First-principles data

[r2SCAN+U] ZnNiScO4 (C2/c), temperature: 600 K: lattice thermal conductivity along the a axis = 7.6 W/m-K, LTC along the b-axis = 7.6 W/m-K, c-axis lattice thermal conductivity = 6.2 W/m-K
[r2SCAN+U] Mn3Nb6O11 (P-3m1), temperature: 300 K: lattice contribution to the thermal conductivity = 12 W/m-K, phonon thermal conductivity of the isotopically pure crystal = 12 W/m-K, lattice thermal conductivity at a grain size of 100 nm = 6.2 W/m-K, lattice thermal diffusivity (D_lat) = 4.6 mm²/s, isochoric volumetric heat capacity = 2.68 MJ/(m³ K), mode-heat-capacity-weighted average anharmonic linewidth as a percentage of frequency = 1.1
[r2SCAN] ZnAlON (Pmc21), temperature: 300 K: lattice contribution to the thermal conductivity = 26 W/m-K, phonon thermal conductivity of the isotopically pure crystal = 27 W/m-K, lattice thermal conductivity at a grain size of 100 nm = 11 W/m-K, lattice thermal diffusivity (D_lat) = 9.8 mm²/s, isochoric volumetric heat capacity = 2.63 MJ/(m³ K), mode-heat-capacity-weighted average anharmonic linewidth as a percentage of frequency = 1.0
[r2SCAN] CuMnSnS4 (Imma), temperature: 600 K (remark: metallic, and in good metals electrons carry most of the heat; the lattice part leaves out scattering by electrons, so may be too high): lattice contribution to the thermal conductivity = 2.6 W/m-K, phonon thermal conductivity of the isotopically pure crystal = 2.6 W/m-K, lattice thermal conductivity at a grain size of 100 nm = 1.8 W/m-K, lattice thermal diffusivity (D_lat) = 1.2 mm²/s, isochoric volumetric heat capacity = 2.10 MJ/(m³ K), mode-heat-capacity-weighted average anharmonic linewidth as a percentage of frequency = 5.9